Within PET-MAD-S 1.6 (machine-learned potential), Lu₄Sb₃P (Pm-3m) is found to have a unit cell volume (8 atoms) of 206.7 Å³ and a volume per atom of 25.84 Å³. PoGa2Te4 (I4/m) was studied in DFT (PBEsol), where its unit cell volume equals 431.5 Å³, its number of atoms in the cell equals 14 and its volume per atom equals 30.82 Å³. MgCd₂P₂ (P-3m1) was studied in DFT (PBEsol), where its unit cell volume equals 100.4 Å³, its number of atoms in the cell equals 5 and its volume per atom equals 20.08 Å³. Within HSE03, Nb₂O₅ (niobium pentoxide) (Ama2) is found to have a unit cell volume (Z = 4) of 632.4 Å³.